orthorhombic Au1 Cu1 Lu2 (Pmc2₁) by r2SCAN+D3(BJ) -> volume of the conventional unit cell (Z = 2) 166.3 Å³